## Bi3InSn2Se8 in #12
r2SCAN+rVV10 shifted to the HSE06 gap results
principal index of refraction at λ = 589 nm with vibration direction 39° from c: 4.63
index of refraction along b at a wavelength of 589 nm: 5.24
refractive index at 589 nm in a direction 15° from the a axis: 5.13

## chalcopyrite copper gallium diselenide
r2SCAN shifted to the HSE06 gap results
refractive index at 589 nm (E ⊥ c): 3.20
c-axis refractive index at 589 nm: 3.13
lab value: refractive index = 2.958 (chalcopyrite, at 780 nm, in the basal plane), refractive index = 2.751 (chalcopyrite, at 2000 nm, along c)

## Ca4Mn2O7 in #64
r2SCAN+U shifted to the HSE06 gap results
refractive index n along [100] at λ = 589 nm: 2.09
index of refraction along b at a wavelength of 589 nm: 2.04
c-axis refractive index at 589 nm: 2.00

## Sr2AtO6H in P1
r2SCAN shifted to the HSE06 gap results
principal index of refraction at λ = 589 nm with vibration direction 31° from c: 1.92
589 nm refractive index along an indicatrix axis inclined at 28° to b: 1.98
n(589 nm) nearly ⊥ bc: 2.05

## TbHoCl6 in #5
r2SCAN+rVV10 shifted to the HSE06 gap results
refractive index n for 589 nm light polarised normal to (001): 1.74
refractive index n along [100] at λ = 589 nm: 1.77
index of refraction along b at a wavelength of 589 nm: 1.77

## Ag2Mo2O5(SeO3)2 in #15
r2SCAN shifted to the HSE06 gap results
n(589 nm) nearly ⊥ bc: 2.21
index of refraction along b at a wavelength of 589 nm: 2.27
principal index of refraction at λ = 589 nm with vibration direction 9° from c: 2.40

## Tl3Ca2US6 in #12
r2SCAN+rVV10 shifted to the HSE06 gap results
refractive index n along [100] at λ = 589 nm: 2.65
index of refraction along b at a wavelength of 589 nm: 2.66
refractive index n for 589 nm light polarised normal to (001): 2.79

## Rb3ZnBr5 in #62
r2SCAN+rVV10 shifted to the HSE06 gap results
refractive index n along [100] at λ = 589 nm: 1.73
index of refraction along b at a wavelength of 589 nm: 1.75
c-axis refractive index at 589 nm: 1.74
lab value: Rb3ZnBr5 (phase not stated): refractive index = 1.656 (at 589 nm)

## C15H14N2OSe in #2
r2SCAN+rVV10 shifted to the HSE06 gap results
589 nm refractive index along an indicatrix axis inclined at 41° to b: 1.69
principal index of refraction at λ = 589 nm with vibration direction 34° from c: 2.11
refractive index at 589 nm in a direction 30° from the a axis: 2.44

## Ca6Ge2O in #14
r2SCAN shifted to the HSE06 gap results
index of refraction along b at a wavelength of 589 nm: 3.81
refractive index at 589 nm in a direction 56° from the a axis: 3.88
principal index of refraction at λ = 589 nm with vibration direction 21° from c: 3.88

## CaSiCl in R-3m
r2SCAN+rVV10 shifted to the HSE06 gap results
refractive index at 589 nm (E ⊥ c): 3.30
c-axis refractive index at 589 nm: 2.71

## potassium yttrium pyrophosphate (KYP2O7) in #14
r2SCAN shifted to the HSE06 gap results
refractive index at 589 nm in a direction 7° from the a axis: 1.56
index of refraction along b at a wavelength of 589 nm: 1.57
n(589 nm) nearly ⊥ ab: 1.57